| Formula | Symmetry | Theory | Result |
|---|---|---|---|
| TiGeO4 | P21212 | r2SCAN+rVV10 | crystallographic density D_x 5.31 g/cm³; energy relative to competing phases 43 meV/atom; atomization energy per atom 5.99 eV atom⁻¹ |
| Yb4Bi2O | I4/mmm | HSE | crystallographic density D_x 10.59 g/cm³; mean nearest-neighbour distance 2.666 angstrom; cell parameter a 4.667 angstrom; c-axis lattice parameter 16.22 angstrom; avg. NN distance at the Bi site (9 neighbors) 3.282 angstrom |
| lithium calcium nickel oxide LiCa6Ni3O12 | P1 | r²SCAN | crystallographic density D_x 4.17 g/cm³; energy relative to competing phases 5 meV/atom; atomization energy per atom 5.16 eV atom⁻¹ |
| Mo3Ru | Pm-3n | r²SCAN | crystallographic density D_x 10.60 g/cm³; energy relative to competing phases 72 meV/atom; atomization energy per atom 5.74 eV atom⁻¹; DOS(E_F) 1.00 per eV per atom |
| Ti-Mn-Al compound Ti2Mn3Al | P63/mmc | GGA-PBEsol | crystallographic density D_x 6.21 g/cm³; energy relative to competing phases 9 meV/atom; DOS(E_F) 0.70 per eV per atom |
| silver magnesium hafnium oxide Ag2MgHfO4 | Pbcn | r²SCAN | crystallographic density D_x 7.41 g/cm³; atomization energy per atom 5.37 eV atom⁻¹ |
| niobium nitride Nb5N4 | P31m | r2SCAN+rVV10 | crystallographic density D_x 8.22 g/cm³; energy relative to competing phases 42 meV/atom; atomization energy per atom 7.16 eV atom⁻¹; DOS(E_F) 0.19 per eV per atom |
| Li-Mg-Ni-Bi compound LiMgNiBi | F-43m | HSE | crystallographic density D_x 7.44 g/cm³; energy relative to competing phases 134 meV/atom |